First-principles data

Task: estimate the r2SCAN meta-GGA result for Sr3ScSn12 in P4/mmm.
Answer: elastic constant (C11) 71.5 GPa, elastic constant (C12) 37.4 GPa, elastic constant (C13) 35.4 GPa, elastic constant (C33) 75.4 GPa, elastic constant (C44) 29.8 GPa and elastic constant (C66) 26.2 GPa

Task: estimate the r2SCAN meta-GGA result for RhSrGeN in No. 129.
Answer: elastic constant (C11) 145 GPa, elastic constant (C12) 73.2 GPa, elastic constant (C13) 84.2 GPa, elastic constant (C33) 206 GPa, elastic constant (C44) 56.4 GPa and elastic constant (C66) 68.0 GPa

Task: estimate the r2SCAN meta-GGA result for AgPtCa2 in No. 11.
Answer: elastic constant (C44) 33.9 GPa, elastic constant (C55) 20.7 GPa, elastic constant (C66) 32.0 GPa, elastic constant (C15) 6.5 GPa, elastic constant (C25) 0.0 GPa and elastic constant (C35) 2.3 GPa

Q: What does r²SCAN+rVV10 give for ZrLa3O in No. 221?
A: The elastic constant (C11) is 99.7 GPa, the elastic constant (C12) is 49.2 GPa and the elastic constant (C44) is 34.5 GPa.